Crystal & Space group & Theory & Mean longitudinal polar phonon [meV] \\
\hline
K2S3Ti & C2/c & r²SCAN+rVV10 and r²SCAN & 33 \\
As3Sr2Zn2 & C2/m & r2SCAN & 23 \\
LaRbS2 & R-3m & r²SCAN+rVV10 and r²SCAN & 34 \\